First-principles data

PBEsol predicts that AlVBi2O6 [No. 123] has a density of states within about 0.2 eV of the Fermi energy of 0.327 states/eV per atom, an electron spin polarization in an energy window around EF of 62.09 % and a highest spin moment of any atom of 1.419 μB.
HISS predicts that the (001) surface plane of Ir4YGe6 [No. 121] (8.9 Å film) has a density of states within about 0.2 eV of the Fermi energy of 0.223 states/eV per atom.
MN12-SX gives Au2PtSc [No. 123] a density of states within about 0.2 eV of the Fermi energy of 0.483 states/eV per atom and an average vF of 5.464 10⁵ m/s.
PBEsol predicts that SrScAu2Ga2 [P-3m1] has a density of states within about 0.2 eV of the Fermi energy of 0.467 states/eV per atom.
optB88-vdW gives IrO2 (iridium oxide) [No. 136] a density of states within about 0.2 eV of the Fermi energy of 0.521 states/eV per atom.
BEEF-vdW predicts that Ir7Fe [No. 225] (at 5 GPa) (remark: not the ground state; doubtful) has a density of states within about 0.2 eV of the Fermi energy of 0.982 states/eV per atom.
r²SCAN gives Sn5Ge2Si3 [No. 160] a density of states within about 0.2 eV of the Fermi energy of 0.120 states/eV per atom.
HSE06 predicts that Ga2Cu3 [No. 12] has a density of states within about 0.2 eV of the Fermi energy of 0.231 states/eV per atom.
r2SCAN+rVV10 gives Nb2W2CN3 [No. 38] (on the lattice of Ta2Nb2CN3) a density of states within about 0.2 eV of the Fermi energy of 0.263 states/eV per atom.
MS-PBEl gives C49 zirconium disilicide a density of states within about 0.2 eV of the Fermi energy of 0.234 states/eV per atom.
r²SCAN predicts that AlRu2Ti3 [No. 123] (on the lattice of Ti3Cu2Al) has a density of states within about 0.2 eV of the Fermi energy of 0.804 states/eV per atom, a G_VRH of 62.44 GPa, a Young's modulus (Voigt–Reuss–Hill average) of 167.9 GPa, a C11 of 373.0 GPa, a C12 of 31.14 GPa and a C13 of 156.5 GPa.
PBEsol predicts that Al3InN2As2 [No. 35] has a density of states within about 0.2 eV of the Fermi energy of 0.226 states/eV per atom.